| crystal | space group | case | functional | remark | result |
|---|---|---|---|---|---|
| Ag2SnSe2Te | Cmc21 | at 1.5 GPa | GAM | - | volume 31.7 Å³/atom |
| KSn2Br5 | I4/mcm | (001) surface, ending in half a plane of K over 2 Br | r²SCAN+rVV10 | - | surface energy 0.23 J/m2 |
| RaCd2Sb2 | P-3m1 | at 2 GPa | HSE06 | - | lowest optical phonon at the zone centre (negative if imaginary) 43.00 cm⁻¹ |
| Li2CeSmSe4 | P2/m, monoclinic | - | HSE06 | 4f levels left out | calculated band gap 2.33 eV |
| Hf2Ni3CuAl2 | P3m1, trigonal | - | MN12-SX | - | calculated band gap 0.00 eV |
| ordered Hf0.5Zr0.5Tc | Fm-3m, cubic | (310) surface | r2SCAN | - | surface energy 2.67 J/m2 |
| Fe5RhIr2 | I4/mmm, tetragonal | - | r2SCAN | - | reflectance (450 nm) 54 %; reflectance (550 nm) 53 %; reflectance (633 nm) 52 %; reflectance (650 nm) 52 % |
| CsIrP | P4/nmm, tetragonal | - | r²SCAN+rVV10 | - | resistivity times mean free path along worst axis 190 ×10⁻¹⁶ Ω m²; spin polarisation of current -11 % |
| SrHfB2C2 | P-3m1, trigonal | (11-20) surface, film thickness 4.4 Å | PET-MAD-S 1.6 (machine-learned potential) | - | surface energy 1.19 J/m2 |
| Fe2NbTe3 | P21/m, monoclinic | - | r²SCAN+rVV10 | - | log moment slope with log volume 0.45; hydrostatic bulk modulus 26.7 GPa |
| Mg14ZrCd | P-6m2, hexagonal | - | r2SCAN | - | share of the equilibrium shape on {0001} 22.5 % |
| CuAu-I Ga0.5Al0.5As | - | migration of the aluminum interstitial, ion charge: 3, path: the easiest that leads in all three directions | r²SCAN on a learned potential's paths | - | migration barrier in all three directions 1.10 eV |